Computed values

Calculations on HgCdSeTe [R3m] with SevenNet-0 (machine-learned potential) yield a volume of the unit cell (hexagonal axes) of 401.3 Å³, a number of formula units Z of 3 and a volume per atom of 33.44 Å³. With r2SCAN+D4, we obtain for anorpiment (As2S3) [P-1] a unit-cell volume (20 atoms) of 499.4 Å³. With CAM-B3LYP, we obtain for Ca2SiSe4 [Cmmm] a cell volume V of 382.5 Å³ and a number of atoms in the cell of 14. Calculations on Ca2AlF8 [C2/m] with r2SCAN+D3(BJ) yield a unit cell volume (22 atoms) of 274.6 Å³ and a volume per atom of 12.48 Å³. With MACE-MPA-0 (machine-learned potential), we obtain for NbAlCa2O6 [I4/m] a unit cell volume of 230.3 Å³ and a number of formula units Z of 2. Calculations on CdCuAgSiSe4 [I-4] with PBEsol yield a unit-cell volume of 373.7 Å³, a number of atoms in the cell of 16 and a volume per atom of 23.36 Å³. With r2SCAN, we obtain for Cs4BS2I3 [P-62m] a unit cell volume (30 atoms) of 1439 Å³. Calculations on TiSnBa2O6 [P4mm] with PBE+U yield a conventional cell volume (10 atoms) of 140.6 Å³ and a volume per atom of 14.06 Å³. Calculations on GaCrIr2 [I4/mmm] with r2SCAN yield a volume of the conventional unit cell (8 atoms) of 109.8 Å³. With rev-vdW-DF2, we obtain for TaMoSe2S2 [P-6m2] a cell volume V of 119.3 Å³ and a number of formula units Z of 1. With r2SCAN+D3(BJ), we obtain for C2F6S [P2_1/m] a cell volume of 242.9 Å³ and a number of atoms in the cell of 18. Calculations on CuZr2Mg [P4/mmm] with revTPSS yield a cell volume of 77.28 Å³ and a number of atoms in the cell of 4. Calculations on orthorhombic ZnSiN2 with PBE yield a conventional cell volume of 169.5 Å³ and a number of atoms in the cell of 16. With HSE06, we obtain for CuAu6 [I4/mmm] (remark: doubtful: the cells may differ in a second way, such as a distortion that only some of them made, so their differences needn't come from the stated change) a unit cell volume (Z = 2) of 235.2 Å³. Calculations on HgCd3S4 [R3m] with TM yield a unit cell volume (hexagonal axes) of 609.1 Å³ and a number of formula units Z of 3. With r2SCAN, we obtain for Ba8Ge2Si [C2/m] a conventional cell volume of 933.2 Å³ and a number of atoms in the cell of 22. Calculations on L12 Ni3Fe with r2SCAN yield a cell volume of 43.40 Å³ and a number of atoms in the cell of 4. Calculations on PdZrSr2O6 [Fm-3m] with HSE06 yield a conventional cell volume (40 atoms) of 515.9 Å³ and a volume per atom of 12.90 Å³. Calculations on AlInPSb [P3m1] with SevenNet-0 (machine-learned potential) yield a volume of the conventional unit cell of 113.9 Å³, a number of formula units Z of 1 and a volume per atom of 28.46 Å³. With r2SCAN, we obtain for Tl3AlF6 [Fm-3m] a volume of the conventional unit cell of 694.4 Å³, a number of atoms in the cell of 40 and a volume per atom of 17.36 Å³. Calculations on K2PdSe10 [Pbam] with revPBE+D3 yield a unit cell volume (Z = 4) of 1426 Å³ and a volume per atom of 27.42 Å³. With PBEsol, we obtain for Mg3Ag5 [C2/m] a unit cell volume (Z = 2) of 277.5 Å³ and a volume per atom of 17.34 Å³. Calculations on Cd3Se2S [Pm] with PBEsol yield a cell volume V of 324.6 Å³ and a number of atoms in the cell of 12. With PBEsol, we obtain for Al3In3As5P [Cm] a unit-cell volume (Z = 2) of 597.7 Å³.